First-principles data

Calculations on MgRh2Ge (space group Fm-3m, no. 225) with r²SCAN yield a lightness in the CIE L*a*b* color space of 74, a redness (a*) of -4, a CIELAB yellow-blue coordinate b* of 0.00 and a C* value in CIELAB color space of 4. With r²SCAN, we obtain for ScTiPt2Cu2Al2 (space group P-4m2, no. 115) a lightness in the CIE L*a*b* color space of 74, a redness (a*) of 1, a CIELAB yellow-blue coordinate b* of 6 and a C* value in CIELAB color space of 6. With r²SCAN, we obtain for D03 Cu3Al a lightness in the CIE L*a*b* color space of 91, a redness (a*) of 5, a CIELAB yellow-blue coordinate b* of 48 and a C* value in CIELAB color space of 48. Calculations on MgHf2Mo (space group P4/mmm, no. 123) with r²SCAN yield a lightness in the CIE L*a*b* color space of 75, a redness (a*) of 4, a CIELAB yellow-blue coordinate b* of 2 and a C* value in CIELAB color space of 4. With r²SCAN, we obtain for YCuZnIn (space group F-43m, no. 216) a lightness in the CIE L*a*b* color space of 83, a redness (a*) of 0.00, a CIELAB yellow-blue coordinate b* of 5 and a C* value in CIELAB color space of 5. Calculations on Mg5Ag4Zn2 (space group P-1) with r²SCAN yield a lightness in the CIE L*a*b* color space of 88, a redness (a*) of -1, a CIELAB yellow-blue coordinate b* of -5 and a C* value in CIELAB color space of 5. Calculations on Pd3In2Bi2 (space group R-3m, no. 166) with r2SCAN+rVV10 yield a lightness in the CIE L*a*b* color space of 79, a redness (a*) of 0.00, a CIELAB yellow-blue coordinate b* of 6 and a C* value in CIELAB color space of 6. With r²SCAN, we obtain for SrTiPt2Al (space group I-4m2, no. 119) a lightness in the CIE L*a*b* color space of 76, a redness (a*) of -1, a CIELAB yellow-blue coordinate b* of -2 and a C* value in CIELAB color space of 2. With r²SCAN, we obtain for TlCu4S3 (space group P4/mmm, no. 123) a lightness in the CIE L*a*b* color space of 61, a redness (a*) of -5, a CIELAB yellow-blue coordinate b* of 6 and a C* value in CIELAB color space of 7. Calculations on buckhornite (Pb2BiAuTe2S3) with r2SCAN+rVV10 yield a lightness in the CIE L*a*b* color space of 71, a redness (a*) of 0.00, a CIELAB yellow-blue coordinate b* of -6 and a C* value in CIELAB color space of 6. With r²SCAN, we obtain for Sr2RhGa3 (space group P63/mmc) a lightness in the CIE L*a*b* color space of 76, a redness (a*) of 0.00, a CIELAB yellow-blue coordinate b* of 1 and a C* value in CIELAB color space of 1. Calculations on Ti4PtIn (space group C2/m) with r²SCAN yield a lightness in the CIE L*a*b* color space of 79, a redness (a*) of 0.00, a CIELAB yellow-blue coordinate b* of 4 and a C* value in CIELAB color space of 4. With r²SCAN, we obtain for Ca2AuGa2 (space group C2/m) a lightness in the CIE L*a*b* color space of 79, a redness (a*) of 1, a CIELAB yellow-blue coordinate b* of 4 and a C* value in CIELAB color space of 4. With r²SCAN, we obtain for LuOs3B2 (space group P6/mmm, no. 191) a lightness in the CIE L*a*b* color space of 77, a redness (a*) of 4, a CIELAB yellow-blue coordinate b* of 14 and a C* value in CIELAB color space of 14. Calculations on Ca5Zn (space group P4/mmm, no. 123) with r²SCAN yield a lightness in the CIE L*a*b* color space of 89, a redness (a*) of -4, a CIELAB yellow-blue coordinate b* of 17 and a C* value in CIELAB color space of 18. With r²SCAN, we obtain for Ba2TlIn (space group Amm2, no. 38) a lightness in the CIE L*a*b* color space of 80, a redness (a*) of -2, a CIELAB yellow-blue coordinate b* of -1 and a C* value in CIELAB color space of 2.